Meep, on r2SCAN gives RuCo [Pmma] a contrast of the mask's dense lines of 91.9 % and a mask's difference in best focus between two pitches of 14.3 nm.